Simulation summary

At the r²SCAN shifted to the HSE06 gap level, tetragonal caesium azide shows a refractive index in the long-wavelength limit of 1.72, an optical permittivity ε_opt of 2.96, a n at 589 nm of 1.75, a Δn (long-wavelength limit) of 0.318, a double refraction for 589 nm light of 0.352 and an Abbe number (νd) of 29.
At the r²SCAN+U shifted to the HSE06 gap level, triclinic FeHfF6 in No. 2 shows a refractive index in the long-wavelength limit of 1.48, an optical permittivity ε_opt of 2.19, a n at 589 nm of 1.49, a Δn (long-wavelength limit) of 0.011, a double refraction for 589 nm light of 0.013 and an Abbe number (νd) of 67.
At the r²SCAN shifted to the HSE06 gap + SOC level, Fr2AgBiF6 in Fm-3m shows a refractive index in the long-wavelength limit of 1.71, an optical permittivity ε_opt of 2.93, a n at 589 nm of 1.75, an Abbe number (νd) of 28, a photon energy at which the direct absorption coefficient reaches 1 μm⁻¹ of 4.53 eV and a calculated absorption threshold measured from the band-gap energy of 0.57 eV.
At the r²SCAN+rVV10 shifted to the HSE06 gap level, triclinic C28H32O4S2 in No. 2 shows a refractive index in the long-wavelength limit of 1.97, an optical permittivity ε_opt of 3.88, a n at 589 nm of 1.87, a Δn (long-wavelength limit) of 0.729, a double refraction for 589 nm light of 0.530 and a photon energy at which the direct absorption coefficient reaches 1 μm⁻¹ of 1.90 eV.
At the r²SCAN+U shifted to the HSE06 gap level, orthorhombic YCo2CmO6 in No. 26 shows a refractive index in the long-wavelength limit of 2.39, an optical permittivity ε_opt of 5.70, a n at 589 nm of 2.52, a Δn (long-wavelength limit) of 0.032, a double refraction for 589 nm light of 0.040 and a photon energy at which the direct absorption coefficient reaches 1 μm⁻¹ of 2.88 eV.
According to r²SCAN+rVV10 shifted to the HSE06 gap, monoclinic AcSCl in No. 14 has a refractive index in the long-wavelength limit of 2.03, an optical permittivity ε_opt of 4.11, a n at 589 nm of 2.09, a Δn (long-wavelength limit) of 0.078, a double refraction for 589 nm light of 0.095 and an Abbe number (νd) of 24.
At the r²SCAN+rVV10 shifted to the HSE06 gap level, monoclinic In2SiF8 in No. 12 shows a refractive index in the long-wavelength limit of 1.62, an optical permittivity ε_opt of 2.63, a n at 589 nm of 1.67, a Δn (long-wavelength limit) of 0.188, a double refraction for 589 nm light of 0.263 and an Abbe number (νd) of 16.
According to r²SCAN shifted to the HSE06 gap, BaCoIO6 in P312 has a refractive index in the long-wavelength limit of 1.91, an optical permittivity ε_opt of 3.65, a n at 589 nm of 1.95, a Δn (long-wavelength limit) of 0.109, a double refraction for 589 nm light of 0.127 and an Abbe number (νd) of 31.
At the r²SCAN shifted to the HSE06 gap level, Nd2ONCl in P3m1 shows a refractive index in the long-wavelength limit of 2.16, an optical permittivity ε_opt of 4.66, a n at 589 nm of 2.23, a Δn (long-wavelength limit) of 0.025, a double refraction for 589 nm light of 0.032 and an Abbe number (νd) of 22.
At the r²SCAN+rVV10 shifted to the HSE06 gap level, tetragonal barium ditelluride in No. 140 shows a refractive index in the long-wavelength limit of 2.73, an optical permittivity ε_opt of 7.46, a n at 589 nm of 3.30, a Δn (long-wavelength limit) of 0.531, a double refraction for 589 nm light of 0.923 and a photon energy at which the direct absorption coefficient reaches 1 μm⁻¹ of 2.01 eV.
According to r²SCAN+rVV10 shifted to the HSE06 gap, orthorhombic BaCa2MgSe4 in No. 63 has a refractive index in the long-wavelength limit of 2.23, an optical permittivity ε_opt of 4.98, a n at 589 nm of 2.34, a Δn (long-wavelength limit) of 0.024, a double refraction for 589 nm light of 0.023 and an Abbe number (νd) of 15.
At the r²SCAN shifted to the HSE06 gap level, monoclinic K2B2S7 in No. 15 shows a refractive index in the long-wavelength limit of 2.04, an optical permittivity ε_opt of 4.17, a n at 589 nm of 2.11, a Δn (long-wavelength limit) of 0.296, a double refraction for 589 nm light of 0.341 and an Abbe number (νd) of 22.
According to r²SCAN+U shifted to the HSE06 gap, trigonal LiInUBr6 in No. 163 has a refractive index in the long-wavelength limit of 1.93, an optical permittivity ε_opt of 3.71, a n at 589 nm of 2.03, a Δn (long-wavelength limit) of 0.012, a double refraction for 589 nm light of 0.020 and a photon energy at which the direct absorption coefficient reaches 1 μm⁻¹ of 2.37 eV.
At the r²SCAN shifted to the HSE06 gap level, monoclinic Fr2Zn3F8 in No. 12 shows a refractive index in the long-wavelength limit of 1.51, an optical permittivity ε_opt of 2.27, a n at 589 nm of 1.52, a Δn (long-wavelength limit) of 0.017, a double refraction for 589 nm light of 0.017 and an Abbe number (νd) of 81.
At the r²SCAN shifted to the HSE06 gap level, orthorhombic Y3VO7 in No. 20 shows a refractive index in the long-wavelength limit of 2.21, an optical permittivity ε_opt of 4.87, a n at 589 nm of 2.33, a Δn (long-wavelength limit) of 0.048, a double refraction for 589 nm light of 0.061 and an Abbe number (νd) of 12.
At the r²SCAN+rVV10 shifted to the HSE06 gap level, rhombohedral TlRuO3 in No. 148 shows a refractive index in the long-wavelength limit of 3.17, an optical permittivity ε_opt of 10.1, a n at 589 nm of 2.49, a Δn (long-wavelength limit) of 0.431, a double refraction for 589 nm light of 0.353 and a photon energy at which the direct absorption coefficient reaches 1 μm⁻¹ of 1.19 eV.
At the r²SCAN+rVV10 shifted to the HSE06 gap level, rhombohedral K8I3BrCl4 in No. 166 shows a refractive index in the long-wavelength limit of 1.64, an optical permittivity ε_opt of 2.69, a n at 589 nm of 1.67, a Δn (long-wavelength limit) of 0.005, a double refraction for 589 nm light of 0.005 and an Abbe number (νd) of 35.
At the r²SCAN+rVV10 shifted to the HSE06 gap level, monoclinic Na2TcI8 in No. 12 shows a refractive index in the long-wavelength limit of 2.34, an optical permittivity ε_opt of 5.48, a n at 589 nm of 3.03, a Δn (long-wavelength limit) of 0.693, a double refraction for 589 nm light of 1.519 and a photon energy at which the direct absorption coefficient reaches 1 μm⁻¹ of 2.03 eV.
At the r²SCAN+U shifted to the HSE06 gap level, monoclinic FeNpO4 in No. 14 shows a refractive index in the long-wavelength limit of 2.53, an optical permittivity ε_opt of 6.41, a n at 589 nm of 2.63, a Δn (long-wavelength limit) of 0.286, a double refraction for 589 nm light of 0.139 and a photon energy at which the direct absorption coefficient reaches 1 μm⁻¹ of 1.38 eV.
According to r²SCAN+rVV10 shifted to the HSE06 gap, monoclinic C4H14N2O6S2Zn in No. 15 has a refractive index in the long-wavelength limit of 1.59, an optical permittivity ε_opt of 2.52, a n at 589 nm of 1.60, a Δn (long-wavelength limit) of 0.046, a double refraction for 589 nm light of 0.048 and an Abbe number (νd) of 56.
According to r²SCAN shifted to the HSE06 gap, monoclinic BiGaO3 in No. 14 has a refractive index in the long-wavelength limit of 2.13, an optical permittivity ε_opt of 4.54, a n at 589 nm of 2.20, a Δn (long-wavelength limit) of 0.095, a double refraction for 589 nm light of 0.113 and an Abbe number (νd) of 23.
According to r²SCAN shifted to the HSE06 gap, trigonal Li3HF2 in No. 156 has a refractive index in the long-wavelength limit of 1.44, an optical permittivity ε_opt of 2.08, a n at 589 nm of 1.46, a Δn (long-wavelength limit) of 0.026, a double refraction for 589 nm light of 0.031 and an Abbe number (νd) of 42.
According to r²SCAN+rVV10 shifted to the HSE06 gap, Sr2SnGeTe4 in P2/m has a refractive index in the long-wavelength limit of 3.28, an optical permittivity ε_opt of 10.8, a n at 589 nm of 4.27, a Δn (long-wavelength limit) of 0.185, a double refraction for 589 nm light of 0.710 and a photon energy at which the direct absorption coefficient reaches 1 μm⁻¹ of 1.95 eV.
According to r²SCAN shifted to the HSE06 gap, La3BiO3 in C2/m has a refractive index in the long-wavelength limit of 2.96, an optical permittivity ε_opt of 8.74, a n at 589 nm of 3.26, a Δn (long-wavelength limit) of 0.486, a double refraction for 589 nm light of 1.777 and a photon energy at which the direct absorption coefficient reaches 1 μm⁻¹ of 1.33 eV.
At the r²SCAN shifted to the HSE06 gap level, orthorhombic Nd2NCl2F in No. 72 shows a refractive index in the long-wavelength limit of 2.08, an optical permittivity ε_opt of 4.32, a n at 589 nm of 2.13, a Δn (long-wavelength limit) of 0.081, a double refraction for 589 nm light of 0.095 and an Abbe number (νd) of 27.
At the r²SCAN+U shifted to the HSE06 gap level, tetragonal BaAcCrO4 in No. 107 shows a refractive index in the long-wavelength limit of 2.09, an optical permittivity ε_opt of 4.37, a n at 589 nm of 2.14, a Δn (long-wavelength limit) of 0.041, a double refraction for 589 nm light of 0.045 and an Abbe number (νd) of 33.
At the r²SCAN+U shifted to the HSE06 gap level, tetragonal Mg30CoNbO32 in No. 123 shows a refractive index in the long-wavelength limit of 1.75, an optical permittivity ε_opt of 3.07, a n at 589 nm of 1.72, a Δn (long-wavelength limit) of 0.022, a double refraction for 589 nm light of 0.055 and a photon energy at which the direct absorption coefficient reaches 1 μm⁻¹ of 1.80 eV.
At the r²SCAN shifted to the HSE06 gap level, triclinic Rb2RuBr2F4 in No. 2 shows a refractive index in the long-wavelength limit of 1.72, an optical permittivity ε_opt of 2.97, a n at 589 nm of 1.80, a Δn (long-wavelength limit) of 0.309, a double refraction for 589 nm light of 0.392 and a photon energy at which the direct absorption coefficient reaches 1 μm⁻¹ of 2.21 eV.
According to r²SCAN+U shifted to the HSE06 gap, Cu3NiO(PO4)2 in P21/c has a refractive index in the long-wavelength limit of 1.88, an optical permittivity ε_opt of 3.53, a n at 589 nm of 1.93, a Δn (long-wavelength limit) of 0.100, a double refraction for 589 nm light of 0.120 and an Abbe number (νd) of 21.
At the r²SCAN shifted to the HSE06 gap level, monoclinic CeNbO4Cl in No. 12 shows a refractive index in the long-wavelength limit of 2.12, an optical permittivity ε_opt of 4.51, a n at 589 nm of 2.27, a Δn (long-wavelength limit) of 0.152, a double refraction for 589 nm light of 0.215 and an Abbe number (νd) of 7.6.
At the r²SCAN+U shifted to the HSE06 gap level, tetragonal Cu2CoCl4 in No. 121 shows a refractive index in the long-wavelength limit of 1.93, an optical permittivity ε_opt of 3.72, a n at 589 nm of 2.02, a Δn (long-wavelength limit) of 0.046, a double refraction for 589 nm light of 0.079 and an Abbe number (νd) of 10.
At the r²SCAN shifted to the HSE06 gap level, monoclinic CsNaAgH3 in No. 11 shows a refractive index in the long-wavelength limit of 1.88, an optical permittivity ε_opt of 3.55, a n at 589 nm of 2.00, a Δn (long-wavelength limit) of 0.136, a double refraction for 589 nm light of 0.221 and an Abbe number (νd) of 9.2.